Sc2PSe (space group Pmmn), -0.75% biaxial strain in the (001) plane by HSE06 → calculated bandgap energy 0.00 eV
Ce3ONS2 (space group C2/m) by HSE06 → calculated bandgap energy 1.63 eV